Calculated properties

Calculations on YAg2Sn2 (P4/nmm) with r2SCAN yield an Im ε_inter at ħω = 0.5 eV of 21, an Im ε_inter at ħω = 0.75 eV of 24, an Im ε_inter at ħω = 1 eV of 32, an Im ε_inter at ħω = 1.25 eV of 33, an Im ε_inter at ħω = 1.5 eV of 31 and an Im ε_inter at ħω = 2 eV of 25.

Calculations on TlSb (Pm-3m) with r2SCAN+rVV10 yield a ΔEf of 0.2 eV per atom.

With RS-DDH, we obtain for ZnTe (P6_3mc) (under 1 GPa) a calculated energy band gap of 2.2 eV. In the lab, ZnTe (zinc blende, F-43m) at ambient pressure shows a band gap of 2.25 eV.

With PBEsol+DMFT, we obtain for Rb2LiMoF6 (Fm-3m) a largest long-lived d-shell local moment in the paramagnetic state of 2.859 μ_B and a largest equal-time local magnetic moment of any d shell of 2.955 μ_B.

Calculations on sulvanite Cu3NbTe4 (P-43m) with r2SCAN yield a fixed-lattice dE_CBM/dT at 300 K of -0.14 meV/K, a zero-point renormalization of the conduction band minimum at fixed lattice parameters of -13 meV and a phonon-induced CBM shift at T = 300 K in a fixed cell of -46 meV.

Calculations on CrGeNbO6 (P42nm) (at 300 K) with r2SCAN+U yield an ω at 50% κph accumulation (100 nm grains) of 128 1/cm and an ω at 90% κph accumulation (100 nm grains) of 309 1/cm.

Calculations on Cs2Np2ZrSe6 (C2/m) with r2SCAN+rVV10 yield a closest Zr–Se contact distance of 2.73 angstrom, a closest Np–Se contact distance of 2.92 angstrom and a closest Cs–Se contact distance of 3.56 angstrom.

With r2SCAN, we obtain for K3Li2Ba3Al4O2(BO3)6F (P-62c) a theoretical density of 3.20 g cm⁻³.

Calculations on C13H9Cl2NO3S (P-1) with r2SCAN+rVV10 yield a closest H–N contact distance of 1.02 angstrom, a closest C–H contact distance of 1.08 angstrom, a closest C–O contact distance of 1.21 angstrom, a dNN(C–C) of 1.38 angstrom, a closest O–S contact distance of 1.43 angstrom and a closest C–Cl contact distance of 1.73 angstrom.

With r2SCAN, we obtain for CaAs2O6 (P-31m) (T/K = 600) a cubic-to-harmonic force ratio in percent at classical thermal displacements of 15, a Γ_4ph as a percentage of Γ_total for heat-carrying phonons of 7 and a percent of lattice heat conduction due to interband phonon tunneling of 6.

With r2SCAN, we obtain for Ru4Ir3 (P6_3/m) an Im ε_inter at ħω = 3 eV of 30 and an Im ε_inter at ħω = 5 eV of 8.7.

With r2SCAN, we obtain for Ca3Ni6PdB2 (R-3m) a plasma energy ħω_p of 2.6 eV, an rms Fermi velocity √⟨v_F²⟩ of 0.41 ×10⁶ m/s, a logarithmic average phonon frequency ω_log of 24 meV, a λ-weighted rms phonon frequency √⟨ω²⟩ of 36 meV, a λ⟨(ħω)²⟩ of 160 meV² and a phonon energy ħω where cumulative λ(ω) reaches λ/2 of 22 meV.

Calculations on BaRhSbO6 (P312) (at 600 K) with r2SCAN yield a phonon frequency below which 50% of the heat is carried of 59 1/cm and a phonon frequency below which 90% of the heat is carried of 216 1/cm.

Calculations on La2Zr2O5S2 (I4/mmm) with r2SCAN yield a hole effective mass in the ab plane of 0.53 m_0.

With HSE06 + spin-orbit coupling, we obtain for Ag2HgSnTeS3 (Cm) an electrical conductivity per relaxation time σ/τ of the undoped material at 600 K of 0.0092 ×10¹⁸ per Ω m s and an electrical conductivity per relaxation time σ/τ of the undoped material at 900 K of 0.14 ×10¹⁸ per Ω m s.

With r2SCAN, we obtain for La5Ru19P12 (P-62m) a number of 5d electrons per lanthanum atom in filled states of 2.2, a centre of gravity of the occupied La 5d states with respect to the Fermi energy of -2.87 eV, a number of 4f electrons per lanthanum atom in filled states of 0.2, a centre of gravity of the occupied La 4f states with respect to the Fermi energy of -1.84 eV, a number of 4d electrons per ruthenium atom in filled states of 7.4 and a centre of gravity of the occupied Ru 4d states with respect to the Fermi energy of -2.51 eV.

Calculations on Ti3AuGa2 (P4/mmm) with r2SCAN yield a density of electronic states at εF of 0.71 per eV per atom.

Calculations on Mg2AgInSe4 (Cm) with HSE06 yield a calculated energy band gap of 1.1 eV.

Calculations on Ti on Nb's site in SrNb2O6 (P21/c) (site 4e at 0.48 0.03 0.36) with r2SCAN with HSE06 band edges yield a number of unpaired spins in charge state +2 of 1, a number of unpaired spins in charge state +1 of 0.00 and a number of unpaired spins in charge state -1 of 0.00.

With r2SCAN+U, we obtain for Ba2NbWO6 (Fm-3m) (remark: without LO-TO splitting) a highest-frequency Γ mode without LO–TO splitting of 728 1/cm.

Calculations on NaNpO(PO4) (C2/c) with r2SCAN yield a site-projected magnetic moment of Np of 2.51 μ_B.

Calculations on Sr3O2(PO4) (Cmc2_1) with r2SCAN and HSE06 yield a largest thickness-shear coupling k² of 1.7 %, a maximum e31,f of 0.28 C m⁻² and a maximum energy harvesting figure of merit of 0.87 GPa.

Calculations on neutral antisite Au on the Hf sublattice (Au_Hf) in Hf2Au8Zn (C2/m) (33-atom supercell) with LDA yield a density of states within about 0.4 eV of the Fermi energy of 0.319 states/eV per atom.

With r2SCAN+rVV10, we obtain for Y3ZrSb4 (Cmmm) a plasma frequency of 3.50 eV, a √⟨v_F²⟩ of 6.80 ×10⁵ m/s, a ρ·λ of 27.6 ×10⁻¹⁶ Ω m², a lowest Drude plasma frequency of 3.38 eV, a maximum Drude plasma frequency of 3.56 eV and a ρλ along the most favorable axis of 26.5 ×10⁻¹⁶ Ω m².

With r2SCAN with HSE06 band edges, we obtain for the Ni2Ga3/diamond(111) interface (remark: this method failed its lab check) an electron Schottky barrier of 4.30 eV and a hole Schottky barrier of 1.00 eV.

With PBEsol, we obtain for Si2N2O (Cmc2_1) (remark: without LO-TO splitting) a highest-frequency Γ mode without LO–TO splitting of 1053 1/cm.

Calculations on Ba2Cu3AgSb4 (P-4m2) with r2SCAN+rVV10 yield a V/N of 24 Å^3/atom.

With r2SCAN, we obtain for Ca2SnO2S2 (C2/m) a ΔEf of -2.1 eV per atom.

With r2SCAN+U, we obtain for MnSn2O6 (P4_2/mnm) a site-projected magnetic moment of Mn of 2.67 μ_B.

Calculations on C7H15NO10Zn (P-1) with r2SCAN+rVV10 yield an energy separation between the two highest valence bands of 0.01 eV.

Calculations on Er3BeCrS7 (P6_3) (T/K = 300) with r2SCAN yield a lattice thermal conductivity of 1.7 W m⁻¹ K⁻¹, a lattice thermal conductivity κl in the absence of isotopic disorder of 1.7 W m⁻¹ K⁻¹, a κ_lat (grain size 100 nm) of 1.3 W m⁻¹ K⁻¹, a thermal diffusivity α (lattice only) of 0.91 mm²/s, an isochoric heat capacity Cv of 1.88 MJ/(m³ K) and an anharmonic phonon line width in % of frequency (heat-capacity-weighted average) of 1.8.

Calculations on MgHfIrAl (F-43m) with WC yield a direction-averaged hole mass mh (harmonic mean) of 0.624 m_0.